Mg2AsN3 (space group Cmc21) | derived from AMSET without the carriers' screening of phonons (r2SCAN's bands fitted to HSE06's, with spin-orbit coupling), and from the phonons' Boltzmann equation (r2SCAN+rVV10) | maximum p-type thermoelectric figure of merit at 900 K (κL scaled from 300 K) 0.046
cubic La3Ag3Bi4 (space group I-43d), temperature: 300 | derived from AMSET without the carriers' screening of phonons (r2SCAN's bands fitted to HSE06's, with spin-orbit coupling), and from the phonons' Boltzmann equation (r2SCAN) | maximum p-type thermoelectric figure of merit at 900 K (κL scaled from 300 K) 2.43